[r2SCAN] La2Lu3YMoSb2 (Amm2) (remark: the magnetic order is undecided): total spin moment per formula unit = 0.00 μB
[r2SCAN] SrRu2Sb2 (I4/mmm): net magnetic moment = 0.00 μB/formula unit
[PBE] L11 NiCu: magnetic moment = 0.13 μB per formula unit
[HSE06] SrSn2O3 (Ibca): net magnetic moment = 0.00 μB per formula unit
[r2SCAN] Mg2Co3Ga (P63/mmc): net moment per formula unit = 4.16 μB
[r2SCAN] V2SbP (Cmcm): magnetic moment per formula unit = 0.00 μB
[r2SCAN] Cu5GaO4 (P1): net moment = 0.00 μB/formula unit
[r²SCAN+rVV10] Sr4Sb2Te (I-42d): net moment = 0.00 μB/formula unit